Calculated properties

Task: estimate the r2SCAN+rVV10 result for monoclinic C6H10EuN3O11P2 [C2/c].
Answer: average QTAIM atomic volume of Eu 14.5 Å³, average QTAIM atomic volume of C 7.7 Å³, average QTAIM atomic volume of P 3.5 Å³, average QTAIM atomic volume of O 16.4 Å³, average QTAIM atomic volume of N 9.1 Å³ and average QTAIM atomic volume of H 5.0 Å³

Q: What does HSE06+SOC give for electrons in orthorhombic AsCuS2 [Pnma]?
A: The thermopower at 600 K for a doping level of 1e+18 cm⁻³ is -655 μV/K, the thermopower at 600 K for a doping level of 1e+19 cm⁻³ is -456 μV/K, the thermopower at 600 K for a doping level of 1e+20 cm⁻³ is -258 μV/K and the thermopower at 600 K for a doping level of 1e+21 cm⁻³ is -60 μV/K.